Computed values

[r2SCAN+rVV10] AgRbSbCl6 [P312, No. 149]: volume of the unit cell (9 atoms) = 283.1 Å³
[MACE-MPA-0+D3(BJ) (machine-learned potential)] Sn2ZrS3Se3 [Cm, No. 8]: volume of the unit cell (18 atoms) = 433.1 Å³, volume per atom = 24.06 Å³
[PET-MAD-S 1.6 (machine-learned potential)] GaIn3P2Sb2 [R3m, No. 160]: volume of the unit cell (hexagonal axes, 24 atoms) = 686.2 Å³
[LDA] CuPdCs2F6 [Fm-3m, No. 225]: volume of the unit cell = 576.4 Å³, number of atoms in the cell = 40, volume per atom = 14.41 Å³
[LDA] Bi2Te5 [Fdd2]: volume of the unit cell = 1997 Å³, number of atoms in the cell = 56, volume per atom = 35.65 Å³
[HSE06+D3] alpha-tungsten silicide: volume of the unit cell = 77.16 Å³, number of formula units Z = 2
[r2SCAN] Pt2PdNiO6 [Cmmm, No. 65]: volume of the unit cell (Z = 2) = 221.4 Å³
[r2SCAN+rVV10] NiRbCsC2 [P-6m2, No. 187]: volume of the unit cell = 124.3 Å³, number of atoms in the cell = 5
[r2SCAN] Nb5N6 [P63/mcm]: volume of the unit cell = 244.6 Å³, number of atoms in the cell = 22
[PET-OMat-S (machine-learned potential)] PdNi2Ir3Sc6 [Cmmm, No. 65]: volume of the unit cell (Z = 2) = 403.0 Å³
[HSE06] Zn2TiMg [Fm-3m, No. 225]: volume of the unit cell (Z = 4) = 258.4 Å³
[SCAN+rVV10] Zn2CdSe3 [P3m1, No. 156]: volume of the unit cell (6 atoms) = 145.4 Å³, volume per atom = 24.24 Å³
[PET-OMAD-S (machine-learned potential)] WVSi4 [P4/mmm, No. 123]: volume of the unit cell (Z = 1) = 77.72 Å³
[HSEsol] Rh3Mg2In [P4/mmm]: volume of the unit cell (6 atoms) = 89.14 Å³
[PBEsol] Y3Ta2N5O2 [I4/mmm]: volume of the unit cell = 315.0 Å³, number of formula units Z = 2, volume per atom = 13.12 Å³
[optB88-vdW] Mo4W3 [R-3m, No. 166]: volume of the unit cell (hexagonal axes) = 343.7 Å³, number of atoms in the cell = 21